Calculated properties

## As0.45Se0.55 glass
r2SCAN+rVV10 results
remark: a learned potential made the glass
mean Z*_As: 1.47 e
mean Z*_Se: -1.21 e

## α-diterbium trisulfide, absolute temperature 300 K
r2SCAN meta-GGA results
median phonon group velocity (heat-carrying modes, κ_max direction): 1.7 km/s
κ-weighted median phonon lifetime for transport along the most conductive direction: 7.4 ps

## sodium zinc orthophosphate (NaZnPO4) (space group P2_1/c, no. 14), zinc vacancy
r2SCAN with HSE06 band edges results
ε(−1/−2) − Ev: 2.64 eV
Ec − ε(−1/−2): 3.23 eV

## C3H7NO2S (space group P21/c)
r2SCAN+rVV10 shifted to the HSE06 gap results
n (λ = 589 nm, E at 12° to a): 1.63
index of refraction along b at a wavelength of 589 nm: 1.65
refractive index at 589 nm at 29° to the c axis: 1.70

## trigonal CaZn2As2 (10-11)/cubic BaSnO3 (110)
r2SCAN+rVV10 with HSE06 band edges results
valence band lineup (CaZn2As2 measured from BaSnO3): 3.18 eV
conduction band lineup (CaZn2As2 measured from BaSnO3): 1.81 eV

## Cr2Cu3CaSb2O12 (space group Pn-3, no. 201)
r2SCAN+U results
μ_0M_s: 0.17 T

## Pd4YLa2Ge3 (space group P-4m2, no. 115)
r2SCAN meta-GGA results
zz component of the La electric-field-gradient tensor in its principal axis system: 5.79 ×10²¹ V/m²
EFG asymmetry parameter η at the La site: 0.01
magnitude of e²qQ/h at the La site: 28.8 MHz
highest La NQR frequency: 6.18 MHz
zz component of the Y electric-field-gradient tensor in its principal axis system: 10.4 ×10²¹ V/m²
EFG asymmetry parameter η at the Y site: 0.00

## InTl2Cl5 (space group C2/c, no. 15)
r2SCAN+rVV10 results
zz component of the Tl electric-field-gradient tensor in its principal axis system: -4.43 ×10²¹ V/m²
EFG asymmetry parameter η at the Tl site: 0.71
zz component of the In electric-field-gradient tensor in its principal axis system: 11.5 ×10²¹ V/m²
EFG asymmetry parameter η at the In site: 0.29
magnitude of e²qQ/h at the In site: 215 MHz
highest In NQR frequency: 35.5 MHz

## Pd3Be (space group Cmcm), (010) surface, ending in Pd over 2 Pd
r2SCAN meta-GGA results
displacement of surface palladium atoms away from the middle of the slab: -0.16 Å

## FeCrO4H2 (space group R3m, no. 160)
r2SCAN+rVV10 results
volume per atom: 8.9 Å3/atom

## Ga2LiKH8 (space group R-3, no. 148)
r2SCAN meta-GGA results
minimum gallium–hydrogen bond distance d_min: 1.58 Å
minimum lithium–hydrogen bond distance d_min: 2.02 Å
minimum potassium–hydrogen bond distance d_min: 2.85 Å

## Sc2CaS4 (space group Pnma, no. 62)
r2SCAN meta-GGA results
position of the strongest infrared absorption band: 229 1/cm
maximum IR mode intensity: 1479 km/mol
total intensity of the IR-active modes: 5154 km/mol
highest polar LO phonon frequency: 418 1/cm

## Sn2PtLa2 (space group C2/m, no. 12)
r2SCAN+rVV10 results
near-Fermi-level density of states (DOS, window half-width ≈ 0.2 eV): 0.547 states/eV per atom

## Al2Zn3Pd2 (space group C2/m, no. 12)
r2SCAN meta-GGA results
imaginary part of the interband dielectric function at 0.5 eV: 33
imaginary part of the interband dielectric function at 0.75 eV: 32
imaginary part of the interband dielectric function at 1 eV: 33
imaginary part of the interband dielectric function at 1.25 eV: 30
imaginary part of the interband dielectric function at 1.5 eV: 29
imaginary part of the interband dielectric function at 2 eV: 21

## In6La5Ca (space group Cmmm, no. 65)
r2SCAN meta-GGA results
intraband plasma frequency: 3.04 eV
root mean square (RMS) electron velocity on the Fermi surface: 4.61 ×10⁵ m/s
interconnect figure of merit ρλ: 28.2 ×10⁻¹⁶ Ω m²
minimum plasma energy ħω_p: 2.92 eV
ħω_p (max): 3.17 eV
product of resistivity and electron mean free path along the most favourable axis: 25.6 ×10⁻¹⁶ Ω m²

## VFeCoRh (space group I-4m2)
r2SCAN with spin–orbit coupling results
local orbital moment on Co for spin quantisation along the a axis: 0.071 μB